Simulation summary

Calculations on Lu4Ni3Si3I (Pmm2) with r2SCAN yield a magnetic moment per formula unit of 0.00 μB. With PBEsol, we obtain for CoFe7B4 (No. 38) (remark: another spin order may be lower) a magnetic moment per formula unit of 12.29 μB. With r2SCAN+rVV10, we obtain for Rb3LiBr4 (No. 167) a magnetic moment per formula unit of 0.00 μB. Calculations on LiMgFe4O8 (No. 216) with PBE+U (remark: not the ground state) yield a magnetic moment per formula unit of 19.00 μB. Calculations on Ti2BN (Cmcm) with r2SCAN+rVV10 yield a magnetic moment per formula unit of 0.00 μB. With r2SCAN+U, we obtain for KMg4Mn6O15 (No. 229) a magnetic moment per formula unit of 21.00 μB. Calculations on CrTh2N4 (No. 139) with r2SCAN (remark: the magnetic order is undecided) yield a magnetic moment per formula unit of 0.00 μB. Calculations on Ti3AlP4 (No. 187) with r2SCAN+rVV10 yield a magnetic moment per formula unit of 0.00 μB. Calculations on HoAsO4 (I41/amd) with HSE06 (remark: 4f moments left out) yield a magnetic moment per formula unit of 0.00 μB. With PBE, we obtain for Rh3SnB (No. 221) a magnetic moment per formula unit of 0.00 μB. Calculations on HgCd2Te3 (Cc) with r2SCAN yield a magnetic moment per formula unit of 0.00 μB. With r2SCAN, we obtain for RaZr4S8 (R3m) a magnetic moment per formula unit of 0.00 μB.